DFT results

RhSbTe (P21/c) / r²SCAN / unit-cell volume (Z = 4): 277.9 Å³
theta-Al2O3 (C2/m) / rigid-ion Morse (force field) / unit-cell volume: 178.7 Å³ / number of atoms in the cell: 20
cubic GeTi (F-43m) / r²SCAN / unit-cell volume (8 atoms): 196.9 Å³
tetragonal AuBr2Cl (I4/mcm) / r²SCAN+rVV10 / unit-cell volume (Z = 8): 948.2 Å³ / volume per atom: 29.63 Å³
LuIrSi (Pnma) / PBE / unit-cell volume (Z = 4): 207.2 Å³
tetragonal RhTi2 (I4/mmm) / SCAN+rVV10 / unit-cell volume: 90.17 Å³ / number of formula units Z: 2
tetragonal Ir3Ru (P4/mmm) / r²SCAN / unit-cell volume (4 atoms): 56.11 Å³ / volume per atom: 14.03 Å³
CdZnTe2 (Cm) / PBEsol / unit-cell volume: 493.9 Å³ / number of atoms in the cell: 16 / volume per atom: 30.87 Å³